Ni6Nb6Ta in R-3m, rhombohedral; r2SCAN; electrons per atom (filled shells, Ta 5d) 4.2; band centre from the Fermi level (filled shells, Ta 5d) -2.73 eV; electrons per atom (filled shells, Nb 4d) 4.3; band centre from the Fermi level (filled shells, Nb 4d) -2.26 eV; electrons per atom (filled shells, Ni 3d) 8.7; band centre from the Fermi level (filled shells, Ni 3d) -2.47 eV
RuCuCs2Cl6 in P-3m1, trigonal; r2SCAN+rVV10; electrons per atom (filled shells, Cl 3p) 5.5; band centre from the Fermi level (filled shells, Cl 3p) -3.79 eV
Al4InAu3Ca2 in P-4m2, tetragonal; r2SCAN; electrons per atom (filled shells, Al 3p) 2.5; band centre from the Fermi level (filled shells, Al 3p) -3.09 eV
Cs3Pb2Cl7 in I4/mmm; r2SCAN+rVV10; electrons per atom (filled shells, Cs 5p) 6.0; band centre from the valence band top (filled shells, Cs 5p) -7.89 eV; electrons per atom (filled shells, Pb 6s) 1.9; band centre from the valence band top (filled shells, Pb 6s) -6.57 eV; electrons per atom (filled shells, Pb 6p) 1.3; electrons per atom (filled shells, Cl 3p) 5.6
RhYCa2Sr in P4/mmm, tetragonal; r2SCAN; electrons per atom (filled shells, Y 4d) 2.1; band centre from the Fermi level (filled shells, Y 4d) -1.41 eV; electrons per atom (filled shells, Rh 4d) 8.8; band centre from the Fermi level (filled shells, Rh 4d) -2.27 eV
AuAg2AsTe4 in P2/m, monoclinic; r2SCAN+rVV10; electrons per atom (filled shells, As 4p) 3.0; band centre from the Fermi level (filled shells, As 4p) -4.01 eV; electrons per atom (filled shells, Te 5s) 1.9; band centre from the Fermi level (filled shells, Te 5s) -11.55 eV; electrons per atom (filled shells, Te 5p) 4.3; band centre from the Fermi level (filled shells, Te 5p) -3.19 eV
AlRu3Sc4 in P4/mmm, tetragonal; r2SCAN; electrons per atom (filled shells, Sc 3d) 1.8; band centre from the Fermi level (filled shells, Sc 3d) -1.95 eV; electrons per atom (filled shells, Ru 4d) 7.5; band centre from the Fermi level (filled shells, Ru 4d) -1.92 eV; electrons per atom (filled shells, Al 3p) 2.5; band centre from the Fermi level (filled shells, Al 3p) -2.40 eV
TaBiCaO6 in P-31c, trigonal; r2SCAN; electrons per atom (filled shells, O 2p) 5.0; band centre from the valence band top (filled shells, O 2p) -1.74 eV
FeSb3P6O24 in R3, rhombohedral; r2SCAN+U; electrons per atom (filled shells, Fe 3d) 5.5; band centre from the valence band top (filled shells, Fe 3d) -5.32 eV; electrons per atom (filled shells, Sb 5s) 0.6; band centre from the valence band top (filled shells, Sb 5s) -10.45 eV; electrons per atom (filled shells, Sb 5p) 1.1; band centre from the valence band top (filled shells, Sb 5p) -7.06 eV
Au2Th3Si4 in C2/m, monoclinic; r2SCAN; electrons per atom (filled shells, Th 6d) 3.0; band centre from the Fermi level (filled shells, Th 6d) -2.73 eV; electrons per atom (filled shells, Th 5f) 0.5; band centre from the Fermi level (filled shells, Th 5f) -2.19 eV; electrons per atom (filled shells, Au 5d) 9.4; band centre from the Fermi level (filled shells, Au 5d) -6.11 eV
indium(I) chloride in Cmcm, orthorhombic; r2SCAN+rVV10; electrons per atom (filled shells, In 5s) 1.7; band centre from the valence band top (filled shells, In 5s) -3.43 eV; electrons per atom (filled shells, In 5p) 1.0; electrons per atom (filled shells, Cl 3p) 5.4; band centre from the valence band top (filled shells, Cl 3p) -4.05 eV
SrMgAgZn in R3m; r2SCAN; electrons per atom (filled shells, Ag 4d) 9.9; band centre from the Fermi level (filled shells, Ag 4d) -5.23 eV; electrons per atom (filled shells, Zn 3d) 10; band centre from the Fermi level (filled shells, Zn 3d) -7.46 eV